cubic MgZn3Se4 (P-43m) by LDA -> unit cell volume 179.3 Å³, number of atoms in the cell 8
NaMnO2 (P-1) by GGA-PBE -> unit cell volume 44.98 Å³, number of atoms in the cell 4